Within GGA-PBEsol, yttrium scandium indium nitride (YSc2InN4) (space group Cmme, no. 67) is found to have a unit cell volume (Z = 4) of 394.7 Å³. Within HSE06+D3, Cu3TaTe3S (space group R3m) is found to have a volume of the conventional unit cell (hexagonal axes) of 562.6 Å³ and a number of formula units Z of 3.